{"compound": "Al3Ga3NP5", "space_group": "Cm", "method": "DFT-PBE", "volume of the unit cell [Å³]": 458.9, "number of formula units Z": 2, "volume per atom [Å³]": 19.12}
{"compound": "MgMoZr2", "space_group": "P4/mmm", "method": "DFT-PBEsol", "conventional cell volume (4 atoms) [Å³]": 79.71}
{"compound": "SrNiHf2N4", "space_group": "Cmcm", "method": "DFT (r2SCAN)", "unit cell volume (32 atoms) [Å³]": 406.7, "volume per atom [Å³]": 12.71}
{"compound": "Ag2BaI8Th", "space_group": "P-1", "method": "r2SCAN+rVV10", "unit-cell volume (12 atoms) [Å³]": 508.6}